Crystal; Symmetry; Functional; Result
Ba3BiP; P21/c; r2SCAN+rVV10; "volume of the conventional unit cell (20 atoms) 806.4 Å³; volume per atom 40.32 Å³"
C3Si5; No. 6; DFT (PBE); "unit cell volume 102.7 Å³; number of formula units Z 1"
ZrScTi2Ni8Al4; No. 139; r2SCAN meta-GGA; cell volume V (32 atoms) 421.6 Å³
Ta3Te; Pm-3n; DFT (PBEsol); "conventional cell volume (Z = 2) 144.1 Å³; volume per atom 18.01 Å³"
CoN; F-43m; r2SCAN meta-GGA; unit cell volume (Z = 4) 76.88 Å³
intermetallic NdCr4Al8; No. 139; DFT (PBE); cell volume V (Z = 2) 411.1 Å³
KNbO3; Amm2; DFT (PBE); "unit-cell volume (Z = 2) 134.5 Å³; volume per atom 13.45 Å³"
hafnium germanide (HfGe); No. 225; r2SCAN meta-GGA; cell volume (8 atoms) 158.0 Å³
Hg2STe; P3m1; Stillinger-Weber (force field); "cell volume 232.1 Å³; number of formula units Z 2"
intermetallic LaGdNi4Ga2; No. 187; PET-OMat-S (machine-learned potential); "unit cell volume (Z = 1) 141.1 Å³; volume per atom 17.64 Å³"
Mn2As; P4/nmm; r2SCAN meta-GGA; "unit-cell volume 93.68 Å³; number of formula units Z 2"
Pt5Cd; Cmmm; WC; "unit cell volume 187.8 Å³; number of atoms in the cell 12"
MgGeAs2; No. 33; DFT (PBE); "cell volume 409.3 Å³; number of formula units Z 4"
potassium thallium lanthanum selenide (KTlLa2Se4); No. 10; r2SCAN+rVV10; "unit cell volume 254.0 Å³; number of atoms in the cell 8"
LiAgAl2TeSe3; Cm; r2SCAN meta-GGA; cell volume V (16 atoms) 403.2 Å³
tetragonal WO3; No. 130; DFT (PBE); "cell volume (Z = 4) 227.3 Å³; volume per atom 14.21 Å³"
hafnium cobalt nickel silicide (HfCoNiSi2); No. 119; DFT (PBEsol); unit cell volume (Z = 2) 130.8 Å³
magnesium vanadium fluoride (MgV2F6); No. 162; r2SCAN+U; "unit-cell volume (9 atoms) 104.0 Å³; volume per atom 11.55 Å³"
NaHNb2O6; No. 146; SevenNet-0 (machine-learned potential); "volume of the conventional unit cell (hexagonal axes) 370.5 Å³; number of atoms in the cell 30; volume per atom 12.35 Å³"
cubic TiBr4; -; DFT-LDA; conventional cell volume (40 atoms) 1229 Å³
Sn4SiGe5; No. 44; r2SCAN meta-GGA; "volume of the conventional unit cell 543.6 Å³; number of formula units Z 2"
Sn2Sb2Se5; No. 8; PET-OMat-S (machine-learned potential); conventional cell volume (18 atoms) 527.9 Å³
intermetallic V4RhAu3; No. 139; SevenNet-0 (machine-learned potential); "volume of the conventional unit cell 243.4 Å³; number of formula units Z 2"
Pb4Ge3Sn; No. 8; r2SCAN meta-GGA; "cell volume 495.5 Å³; number of formula units Z 2"